Simulation summary

Ti4TaAl5 in P4/mmm was studied in r2SCAN meta-GGA, where its principal component of the electric field gradient at the tantalum site equals 15.7 ×10²¹ V/m², its asymmetry parameter of the electric field gradient at Ta equals 0.00, its magnitude of e²qQ/h at the Ta site equals 1207 MHz and its highest ν_NQR(Ta) equals 259 MHz. C11H9Cl2N3O in No. 2 was studied in r2SCAN+rVV10, where its atomic volume equals 10 Å^3/atom. Mo2TaS3Se3 in No. 8 (+0.5% biaxial strain in the (001) plane) was studied in r2SCAN+D3(BJ), where its atomic volume equals 20 Å^3/atom. Within HSE06 hybrid DFT, Na2H2Te in C2/c is found to have a Debye temperature from elastic constants of 214.5 K. MgZn7O8 in P3m1 was studied in Boltzmann equation in the hybrid HSE06, where its ratio of the largest to the smallest principal lattice thermal conductivity at 300 K calculated with the HSE06 hybrid functional equals 1.1, its phonon thermal conductivity κ_ph at 300 K in the direction of poorest heat conduction, calculated with HSE06 equals 33.26 W m-1 K-1, its mode-averaged phonon linewidth normalized by frequency at 300 K with the HSE06 hybrid functional equals 0.9 % and its mean phonon thermal conductivity at 300 K from Boltzmann transport with the HSE06 hybrid functional equals 34.59 W m-1 K-1. AuLa2Te in No. 63 was studied in r2SCAN+rVV10, where its calculated electronic band gap equals 0.0 eV. Within r2SCAN+rVV10, CrO3 in No. 14 is found to have a conduction-band effective mass of 2.20 m0. A Mg dopant on a Li site (MgLi) in Li8N2Se in No. 109 (site 8b at 0 0.15 0.19, in the growth that favours it most) was studied in r2SCAN with HSE06 band edges (remark: further charges may be stable), where its E_form (E_F at midgap) equals 0.44 eV. Within r2SCAN with HSE06 band edges, a La-site vacancy (VLa) in hexagonal La2O3 in No. 164 (in the growth that favours it most) (remark: further charges may be stable) is found to have a formation energy E_f of the defect with charge +3 for a Fermi level at the top of the valence band of 2.52 eV, a formation energy E_f of the defect with charge +2 for a Fermi level at the top of the valence band of 2.96 eV, a formation energy E_f of the defect with charge +1 for a Fermi level at the top of the valence band of 3.81 eV, a formation energy E_f of the defect with charge 0 for a Fermi level at the top of the valence band of 4.97 eV, a formation energy E_f of the defect with charge -1 for a Fermi level at the top of the valence band of 6.03 eV and a formation energy E_f of the defect with charge -3 for a Fermi level at the top of the valence band of 8.76 eV. Mn2AlO4 in Pnma was studied in r2SCAN+U, where its crystal density equals 4.25 g/cc. CaMgZnWO6 in R3 was studied in r2SCAN meta-GGA (remark: doubtful), where its conduction-band effective mass equals 2.22 m0. Zr3Ni4Ge2Si2 in Immm (+3% biaxial strain in the (010) plane) was studied in r2SCAN meta-GGA, where its atomic volume equals 15 Å^3/atom. Within r2SCAN+rVV10, I41/amd HfSiO4(101) on P21/m HfS3(001) is found to have a work per unit area to separate the interface into two free surfaces of 0.467 J/m², a shortest interatomic distance across the interface of 2.90 angstrom and an interface dipole (ID) of 0.717 eV. NiY4B14 in No. 128 was studied in r2SCAN meta-GGA (remark: metallic, and in good metals electrons carry most of the heat), where its Pugh's ratio B/G equals 1.16, its longitudinal sound velocity equals 9.19 km s⁻¹, its shear wave velocity equals 5.82 km s⁻¹, its average speed of sound equals 6.40 km s⁻¹, its Debye temperature equals 876 K and its minimum lattice thermal conductivity κ_min equals 2.4 W m-1 K-1. Within r2SCAN meta-GGA, PtPbF6 in No. 166 is found to have a B_0 of 68 GPa. SrMg2V2O8 in I41cd (at 300 K) was studied in r2SCAN meta-GGA, where its a-axis lattice thermal conductivity equals 1.5 W m-1 K-1, its b-direction phonon thermal conductivity k_ph equals 1.5 W m-1 K-1 and its LTC along the c-axis equals 2.3 W m-1 K-1.